Q: What does vdW-DF-cx give for IrS2 (Pnma, orthorhombic)?
A: The unit cell volume (24 atoms) is 398.9 Å³.

Q: What does PET-MAD-S 1.6 (machine-learned potential) give for In2B2PBi3 (Pmm2, orthorhombic) (remark: doubtful: it relaxed to a cell whose proportions differ from the given one's by over 8%)?
A: The volume of the unit cell is 215.9 Å³, the number of formula units Z is 1 and the volume per atom is 26.99 Å³.

Q: What does GFN1-xTB (tight binding) give for CoNi3GeSi3 (Pm, monoclinic) (remark: doubtful: it relaxed to a cell whose proportions differ from the given one's by over 8%)?
A: The unit cell volume (Z = 1) is 105.8 Å³ and the volume per atom is 13.23 Å³.

Q: What does r2SCAN+rVV10 give for Hg3GeO4 (P1)?
A: The volume of the unit cell is 136.0 Å³ and the number of atoms in the cell is 8.

Task: estimate the DFT (PBEsol) result for RhSbS (Pmn21).
Answer: unit cell volume 112.3 Å³ and number of atoms in the cell 6

Q: What does r2SCAN meta-GGA give for NbCuGa (Amm2, orthorhombic)?
A: The conventional cell volume is 344.6 Å³ and the number of formula units Z is 8.

Task: estimate the DFT-LDA result for CsAu (Fm-3m).
Answer: unit cell volume (Z = 4) 314.9 Å³ and volume per atom 39.37 Å³

Q: What does r2SCAN meta-GGA give for W2Co2NiRh (C2, monoclinic)?
A: The unit cell volume is 151.8 Å³ and the number of atoms in the cell is 12.

Task: estimate the r2SCAN meta-GGA result for Ba2HfIrO6 (Fm-3m, cubic).
Answer: unit cell volume (40 atoms) 547.2 Å³

Task: estimate the DFT (PBEsol) result for HfTaW2C4 (Cmmm).
Answer: unit cell volume (16 atoms) 173.0 Å³

Task: estimate the r2SCAN meta-GGA result for In4Al2P5As (P3m1, trigonal).
Answer: volume of the unit cell (12 atoms) 291.5 Å³

Task: estimate the r2SCAN meta-GGA result for TmPt3 (Pm-3m, cubic).
Answer: conventional cell volume 66.84 Å³ and number of formula units Z 1

Q: What does vdW-DF-cx give for WRh3 (P63/mmc, hexagonal)?
A: The volume of the unit cell is 112.3 Å³ and the number of formula units Z is 2.

Q: What does r2SCAN+rVV10 give for Li2Ga2Ge2Si8Se2S (P-3m1)?
A: The unit cell volume is 353.9 Å³ and the number of atoms in the cell is 17.

Q: What does DFT (PBE) give for InAlSb2 (P-4m2, tetragonal)?
A: The unit cell volume is 131.4 Å³ and the number of formula units Z is 1.

Q: What does SevenNet-0 (machine-learned potential) give for Zr3S (P6322, hexagonal) (remark: doubtful: it relaxed to a cell whose proportions differ from the given one's by over 8%)?
A: The unit cell volume (8 atoms) is 176.1 Å³ and the volume per atom is 22.01 Å³.

Task: estimate the rev-vdW-DF2 result for NSe2 (Im-3, cubic).
Answer: conventional cell volume 817.1 Å³ and number of formula units Z 12

Q: What does DFT (PBEsol) give for TiTaVC3 (I4mm, tetragonal)?
A: The unit cell volume is 119.6 Å³ and the number of formula units Z is 2.

Task: estimate the rev-vdW-DF2 result for RhTeBr (P3m1, trigonal).
Answer: conventional cell volume (3 atoms) 74.80 Å³

Q: What does r2SCAN meta-GGA give for Sr8Pd23PtO32 (I-4m2, tetragonal)?
A: The cell volume V is 1599 Å³ and the number of formula units Z is 2.

Q: What does r2SCAN meta-GGA give for Cs2LiRhF6 (P-3m1, trigonal)?
A: The unit cell volume (10 atoms) is 172.0 Å³.

Task: estimate the PET-OMat-S (machine-learned potential) result for CaLaRu4Ge4 (P4/mmm, tetragonal).
Answer: volume of the conventional unit cell (Z = 1) 188.2 Å³

Task: estimate the DFT-LDA result for Pb2CdSe2Te (Cm, monoclinic).
Answer: unit cell volume 322.3 Å³ and number of formula units Z 2

Task: estimate the DFT (PBEsol) result for In5P4Sb (Imm2).
Answer: unit-cell volume 540.6 Å³, number of formula units Z 2 and volume per atom 27.03 Å³